DFT results

## Cs5Nb2S4Cl9 [Immm], substitutional titanium impurity at the niobium site (TiNb), 1 in 4
WC results
calculated gap between filled and empty levels: 0.474 eV

## PbMgSe2 [Pmmn]
rev-vdW-DF2 results
volume: 29.1 Å³ per atom

## orthorhombic CoTe2(101) slab
DFT-r2SCAN results
work function: 4.70 eV

## Mg2CdZnO4 [I-42m]
AM05 results
lowest optical phonon at the zone centre (negative if imaginary): 124.9 cm⁻¹

## Fe9Ir3B4 [Pm]
DFT-r2SCAN results
energy of formation: -0.20 eV per atom

## LaCu2 [P6/mmm]
DFT-r2SCAN results
permittivity at 633 nm (ε1): -12
permittivity at 633 nm (ε2): 6.7

## Sc2N [R-3m]
DFT-r2SCAN results
electrons outside the atoms per formula unit: 0.67

## AgGaSnS4 [I-4]
r2SCAN+rVV10 results
rms displacement along one axis at 298 K (Ag): 0.161 Å
rms displacement along one axis at 298 K (Ga): 0.118 Å
rms displacement along one axis at 298 K (Sn): 0.109 Å
rms displacement along one axis at 298 K (S): 0.122 Å

## NaAgIn2S4 [I-4]
r2SCAN+rVV10 results
electron density of states mass: 0.21 m_e
effective density of conduction states at 300 K: 2.4e+18 per cm³
distance to the next conduction band: 1.80 eV
hole mass: 1.4 m_e
hole density of states mass: 1.4 m_e
effective density of valence states at 300 K: 4.2e+19 per cm³

## ZrNi6In [P4/mmm]
DFT-r2SCAN results
site moments (Zr): -0.03 μB

## La2MgCo9 [R3m]
DFT-r2SCAN results
resistivity times mean free path along worst axis: 25.5 ×10⁻¹⁶ Ω m²
spin polarisation of current: 44 %

## K(110)/ZrO2(001) (tetragonal zirconia structure)
r2SCAN+rVV10 results
spacing: 2.05 Å

## Cm2O2(CO3) [Cmcm]
DFT-r2SCAN results
sizes of spin moments (with spin-orbit coupling, Cm): 6.24 μB

## Ba4PdP [C2/m]
r2SCAN+rVV10 results
plasma frequency: 1.66 eV
rms Fermi velocity: 3.03 ×10⁵ m/s
resistivity times mean free path: 58.2 ×10⁻¹⁶ Ω m²
lowest plasma frequency: 1.47 eV
highest plasma frequency: 1.78 eV
resistivity times mean free path along best axis: 48.4 ×10⁻¹⁶ Ω m²

## Ca5Pt2Au [I4/mcm]
DFT-r2SCAN results
nearest neighbours (Pt–Pt): 2.76 Å
nearest neighbours (Ca–Pt): 2.94 Å
nearest neighbours (Ca–Au): 3.27 Å

## YScTaNbO8 [P2], +3% uniaxial strain along [100]
DFT-PBEsol results
volume: 11.9 Å³ per atom